First-principles data

r²SCAN+rVV10 predicts that (NH4)4(UO2)2(C2O4)3(SCN)2·2H2O (P-1) has a 2p orbital population per O atom (occupied states) of 4.6, a mean energy of the filled oxygen 2p states measured from the valence band edge of -3.54 eV, a 2p orbital population per N atom (occupied states) of 4.0, a mean energy of the filled nitrogen 2p states measured from the valence band edge of -6.37 eV, a 1s orbital population per H atom (occupied states) of 0.4 and a mean energy of the filled hydrogen 1s states measured from the valence band edge of -7.65 eV.